Calculations on TbDyS2Cl2 (Pmm2) with r2SCAN+rVV10 yield a CB effective mass m_n* within the layers of 0.77 m0, a conduction-band density-of-states effective mass of 0.92 m0, an effective density of states in the conduction band at 300 K of 2.2e+19 cm^-3, a gap to the next-higher conduction band of 0.21 eV, a hole effective mass m_h* of 0.51 m0 and an in-plane hole mass of 0.34 m0. Calculations on Ag7Ga3 (C2/m) with r²SCAN yield a shear modulus of elasticity of 21.0 GPa, a Young's modulus of elasticity of 58.6 GPa, a Poisson's ratio σ of 0.40, a mass density of 9.48 g/cm3, a B of 95.0 GPa and an elastic anisotropy (universal index) of 3.4. Calculations on interstitial Cu in YF3 (P63/m) (in the growth that favours it most) with r2SCAN with HSE06 band edges (remark: further charges may be stable) yield a formation energy E_f of the defect with charge +3 for a Fermi level at the top of the valence band of -8.59 eV, a formation energy E_f of the defect with charge +2 for a Fermi level at the top of the valence band of -7.55 eV, a formation energy E_f of the defect with charge +1 for a Fermi level at the top of the valence band of -3.69 eV, a formation energy E_f of the defect with charge 0 for a Fermi level at the top of the valence band of 4.50 eV and a formation energy E_f of the defect with charge -1 for a Fermi level at the top of the valence band of 13.03 eV. Calculations on Ag2(NO3)Br (Pnma) with r²SCAN yield an occupation n_4d per Ag atom of 9.9, a DOS-weighted average of E − E_VBM over occupied Ag 4d states of -2.02 eV, an occupation n_2p per N atom of 1.8, a DOS-weighted average of E − E_VBM over occupied N 2p states of -8.91 eV, an occupation n_4p per Br atom of 5.5 and a DOS-weighted average of E − E_VBM over occupied Br 4p states of -2.83 eV. Calculations on InAl2N3 (P3m1) with r²SCAN yield a lattice parameter along the a axis of 3.227 angstrom, a c-axis lattice parameter of 8.024 angstrom, a mass density of 4.838 g/cm3, an average distance from each atom to its closest neighbor of 1.918 angstrom, a shortest Al–X distance (X in the first shell) of 1.853 angstrom and a longest Al–neighbour distance in the first coordination sphere of 1.958 angstrom. With r2SCAN+rVV10, we obtain for 1L α-In2Se3 (octahedral In down) supported on Nb (110) (remark: the sheet didn't stay whole) an unrelaxed work of separation W_sep of 5.86 J/m², a monolayer–substrate separation of 1.93 angstrom, a contact work function of 4.70 eV and a sheet-induced vacuum level shift of 0.0396 eV. Calculations on tetragonal perovskite SrNbO3 (I4/mcm) with r²SCAN yield a width of the hyperbolic region of 0.00 eV and a mean imaginary dielectric constant ε₂ due to interband transitions at wavelengths of 800 to 2500 nm of 0.28. Calculations on C substituting for O (site 1 of 2) in SrZrO3 (Pnma) (1 in 24) with GAM yield a net spin magnetisation per cell of 2.001 μB and a maximum atom-resolved spin moment of 0.785 μB. Calculations on the (0001) surface of Y3BiO6 (R-3) with G0W0@r2SCAN, with the vacuum from r2SCAN (remark: about 0.5 eV more on a face of like energy) yield a surface IP (G0W0) of 4.79 eV and an E_vac − E_CBM (G_0W_0) of 0.39 eV. With LDA, we obtain for ordered Cd0.6Zn0.4S0.8Se0.2 (R3m) (-1.5% [11-20] uniaxial strain) an average volume per atom of 22.5 Å^3/atom. With r2SCAN+rVV10, we obtain for LaCuAuGe2 (I-4m2) a ΔH_f of -0.64 eV per atom. Calculations on YPt4Al (Cmmm) with r²SCAN yield an Im ε_inter at ħω = 0.5 eV of 96, an Im ε_inter at ħω = 0.75 eV of 57, an Im ε_inter at ħω = 1 eV of 41, an Im ε_inter at ħω = 1.25 eV of 28, an Im ε_inter at ħω = 1.5 eV of 21 and an Im ε_inter at ħω = 2 eV of 19. With r²SCAN, we obtain for Pd5GaBi (P4/mmm) a Pd–Ga nearest-neighbor distance of 2.72 angstrom, a Pd–Pd nearest-neighbor distance of 2.72 angstrom and a Pd–Bi nearest-neighbor distance of 2.77 angstrom. With HSE06, we obtain for LiMgMoN3 (Cc) a calculated band gap E_g of 3.11 eV. With r²SCAN, we obtain for SrSn (Cmcm) an average volume per atom of 34.9 Å^3/atom. Calculations on GaS/Bi2Te3 bilayer with r2SCAN+rVV10 with HSE06 band edges yield a band offset CBM(top layer) − CBM(bottom layer) of 1.47 eV. Calculations on RbBeBr3 (C2/m) with HSE06 yield a calculated band gap E_g of 5.98 eV. Calculations on LiLaNi (Pnma) with r²SCAN yield a ΔH_f of -0.11 eV per atom. With r2SCAN+U, we obtain for RbCe2Br8 (P-1) a current spin polarisation P of 100 %. Calculations on Ca4FeMn2C5 (C2/m) with PET-OMat-S (machine-learned potential) yield an average volume per atom of 16.5 Å^3/atom. Calculations on La2Si3O9 (P63/m) with r2SCAN0 yield a calculated band gap E_g of 7.19 eV. With r2SCAN+rVV10, we obtain for BaLaS2 (R-3m) a shear modulus of elasticity of 35.9 GPa, a Young's modulus of elasticity of 91.0 GPa, a Poisson's ratio σ of 0.27, a mass density of 4.99 g/cm3, a B of 65.1 GPa and an elastic anisotropy (universal index) of 1.6. With r2SCAN+D3(BJ), we obtain for SnH2F2 (C2/c) (at 2 GPa) (remark: doubtful) an average volume per atom of 10.6 Å^3/atom. Calculations on In3AlP3As (Cm) (-1.2% biaxial strain in the (010) plane) with PBEsol yield a CBM effective mass of 0.08 m0. Calculations on Ca3AlO (Pm-3m) (+1% uniaxial strain along [110], other dimensions held) with SOGGA yield a softest optical mode frequency at q = 0 (negative if unstable) of 147.3 cm-1. Calculations on Pd5Zn (C2/m) with SG4 yield an average DOS within approximately ±0.4 eV of the Fermi level of 1.140 states/eV per atom. With r²SCAN, we obtain for the (101) surface of marcasite FeTe2 (Pnnm) (no spin) a surface ionization energy of 4.68 eV. With r²SCAN, we obtain for BaLa2Ti3O10 (P21/m) an avg. Bader vol. (Ba) of 25.1 Å3, an avg. Bader vol. (La) of 17.1 Å3, an avg. Bader vol. (Ti) of 6.9 Å3 and an avg. Bader vol. (O) of 13.3 Å3. With r2SCAN+rVV10, we obtain for Y6GeTe3S2 (C2/m) a stiffness matrix element C44 of 63.1 GPa, a stiffness matrix element C55 of 63.3 GPa, a stiffness matrix element C66 of 48.9 GPa, a stiffness matrix element C15 of -24.0 GPa, a stiffness matrix element C25 of 23.6 GPa and a stiffness matrix element C35 of -0.1 GPa. With LDA, we obtain for ordered PbMg0.5Zn0.5S2 (Pm) (remark: doubtful: it includes the strain energy of another functional's geometry) a ΔH_f of -0.76 eV per atom. Calculations on AuTaF6 (P42/mcm) with PBEsol yield a mass density of 6.784 g/cm3, an average distance from each atom to its closest neighbor of 1.975 angstrom, a lattice parameter along the a axis of 5.041 angstrom, a c-axis lattice parameter of 9.478 angstrom and an average Au-site bond length (4 nearest neighbors) of 2.431 angstrom. Calculations on CaAu2Sn (P63/mmc) with r²SCAN yield an average volume per atom of 22.5 Å^3/atom.